Computed values

| compound | symmetry | functional | shear modulus G [GPa] | Young's modulus of elasticity [GPa] | Poisson ratio | density ρ [g cm⁻³] | hydrostatic bulk modulus [GPa] | universal anisotropy index A^U |
|---|---|---|---|---|---|---|---|---|
| Sc5Rh4Cu | P4/mmm | DFT-r2SCAN | 60.3 | 158 | 0.31 | 6.98 | 136 | 0.09 |